First-principles data

Compound & Symmetry & Method & Result \\
\hline
vanadium oxymonochloride (VOCl) & C2/m & HSE06+D3(BJ) & volume of the conventional unit cell 187.5 Å³; number of atoms in the cell 12 \\
Pd2Si3 & P63/mmc & PET-OMat-S (machine-learned potential) & volume of the conventional unit cell 161.2 Å³; number of formula units Z 2 \\
Zr2Nb2C3 & C2/m & PET-OMAD-S (machine-learned potential) & volume of the conventional unit cell 189.0 Å³; number of formula units Z 2 \\
Sc2Hf2C3Cl2 & P-3m1 & DFT (r2SCAN) & volume of the conventional unit cell 140.9 Å³; number of formula units Z 1 \\
YCrMnSi2 & I-4m2 & DFT (r2SCAN) & volume of the conventional unit cell 168.7 Å³; number of formula units Z 2 \\
Li$_{3}$MgNiO$_{2}$F$_{3}$ & P2/m & DFT (r2SCAN) & volume of the conventional unit cell (20 atoms) 173.6 Å³ \\
WSn$_{3}$Te$_{8}$ & P$\bar{6}$m2 & rVV10 & volume of the conventional unit cell 375.0 Å³; number of atoms in the cell 12; volume per atom 31.25 Å³ \\
K$_{4}$AgAuP$_{2}$ & C2/m & PET-MAD-S 1.6+D3(BJ) (machine-learned potential) & volume of the conventional unit cell 430.3 Å³; number of formula units Z 2 \\
Al$_{3}$NP$_{2}$ & C222 & hybrid DFT (HSE06) & volume of the conventional unit cell (Z = 4) 394.5 Å³ \\
IrCoSi$_{2}$ & P4/mmm & DFT-PBEsol & volume of the conventional unit cell (4 atoms) 47.03 Å³; volume per atom 11.76 Å³ \\
Hf$_{2}$IrGa & P2$_{1}$/m & DFT (r2SCAN) & volume of the conventional unit cell (Z = 2) 148.4 Å³ \\
BeSc$_{2}$CS$_{2}$ & R3m & r2SCAN+rVV10 & volume of the conventional unit cell (hexagonal axes) 273.4 Å³; number of atoms in the cell 18 \\
Hf$_{3}$TiN$_{4}$ & Pm$\bar{3}$m & DFT-PBEsol & volume of the conventional unit cell (8 atoms) 87.79 Å³ \\
RhCu$_{2}$Al$_{4}$ & R$\bar{3}$m & SevenNet-l3i5 (machine-learned potential) & volume of the conventional unit cell (hexagonal axes) 306.0 Å³; number of atoms in the cell 21 \\
CsNbB$_{2}$O$_{6}$ & Pmn2$_{1}$ & optB88-vdW & volume of the conventional unit cell (20 atoms) 295.0 Å³ \\
WTcO$_{6}$ & P4/mmm & PET-OMat-S (machine-learned potential) & volume of the conventional unit cell 110.7 Å³; number of atoms in the cell 8 \\
LaScAl$_{2}$O$_{6}$ & R32 & DFT (r2SCAN) & volume of the conventional unit cell (hexagonal axes) 307.7 Å³; number of formula units Z 3 \\
NiIr$_{7}$ & P$\bar{6}$m2 & r2SCAN+rVV10 & volume of the conventional unit cell (8 atoms) 109.7 Å³; volume per atom 13.71 Å³ \\
TaRhPtMn & I-4m2 & DFT-PBEsol & volume of the conventional unit cell (8 atoms) 114.9 Å³ \\
Ta$_{3}$Nb$_{7}$ & C2/m & SevenNet-l3i5 (machine-learned potential) & volume of the conventional unit cell (20 atoms) 366.2 Å³ \\
sodium nickel dioxide (NaNiO$_{2}$) & Pna2$_{1}$ & r2SCAN+U & volume of the conventional unit cell (16 atoms) 207.8 Å³ \\
Au$_{6}$InGe & I4/mmm & DFT-PBEsol & volume of the conventional unit cell 288.7 Å³; number of atoms in the cell 16; volume per atom 18.04 Å³ \\
Ta$_{4}$Nb$_{2}$Zn$_{3}$C$_{3}$ & C2/c & DFT (r2SCAN) & volume of the conventional unit cell 687.8 Å³; number of atoms in the cell 48 \\
BaMg2PtAu & I4mm & rVV10 & volume of the conventional unit cell (Z = 2) 247.1 Å³; volume per atom 24.71 Å³ \\